Simulation summary

When triclinic Y21Se12Cl2 (P-1) (middle impurity pair) is calculated with HSE (remark: doubtful: it includes the strain energy of another functional's geometry), the pair association energy (negative favors association) is 0.107 eV.
When triclinic In3GaZn8La3 (P1) (near configuration) is calculated with GGA-PBEsol (remark: doubtful: the reference from which the result counts may be unsound), the pair association energy (negative favors association) is 0.061 eV.
We ran PBE0 on Ba3Mn3Zn3Se8S (P1) (middle pair) (remark: not the ground state; doubtful: it includes the strain energy of another functional's geometry) and found that its pair association energy (negative favors association) is -0.006 eV.
When BaNb6AgO9 (Pmm2) (middle pair) is calculated with SevenNet-0 (machine-learned potential), the pair association energy (negative favors association) is 1.132 eV.
We ran GGA-PBEsol on trigonal In6Ga12As3Bi2Sb13 (P3) (far configuration) (remark: doubtful: the reference from which the result counts may be unsound) and found that its pair association energy (negative favors association) is -0.025 eV.
We ran MACE-MPA-0 (machine-learned potential) on triclinic Ga5In2GeP2Sb6 (P1) (near configuration) and found that its pair association energy (negative favors association) is 0.030 eV.
We ran r²SCAN on cubic Mn8Ni7Hf (Fd-3m) (far configuration) (remark: doubtful) and found that its pair association energy (negative favors association) is -0.050 eV.